formula & space group & theory & result \\
\hline
NbO₄W & Cmmm, #65 & GGA-PBEsol & cell volume 136.0 Å³; number of formula units Z 2 \\
AcLaO₂Te & Cmcm, #63 & r²SCAN & cell volume (20 atoms) 472.8 Å³ \\
AlInN₂ & P3m1, #156 & GGA-PBEsol & cell volume 154.9 Å³; number of formula units Z 3; volume per atom 12.91 Å³ \\
SiSn₃ & Imm2, #44 & OFR2 & cell volume (16 atoms) 486.2 Å³; volume per atom 30.39 Å³ \\
AlIrZr & P6̄2m, #189 & HSE06 & cell volume 154.5 Å³; number of formula units Z 3 \\
H₈K₂Zn₃ & P2₁/c, #14 & r²SCAN & cell volume 790.4 Å³; number of formula units Z 4; volume per atom 15.20 Å³ \\
Cd₂GeMgO₄ & P3m1, #156 & MACE-MPA-0 (machine-learned potential) & cell volume (Z = 1) 120.2 Å³; volume per atom 15.03 Å³ \\
CuRhSn₃ & I4mm, #107 & PET-OMat-S (machine-learned potential) & cell volume 203.7 Å³; number of atoms in the cell 10 \\
CaN₂Nb & R3̄m, #166 & r²SCAN & cell volume (hexagonal axes, Z = 3) 145.3 Å³ \\
AsPN2Cl4 & Cm & PBE+D3(BJ) & cell volume (16 atoms) 380.9 Å³; volume per atom 23.81 Å³ \\
NbRuMo4 & Cmmm & BEEF-vdW & cell volume 191.4 Å³; number of atoms in the cell 12 \\
Cl₂GeSc₂ & R3̄m, #166 & rev-vdW-DF2 & cell volume (hexagonal axes, Z = 3) 333.0 Å³ \\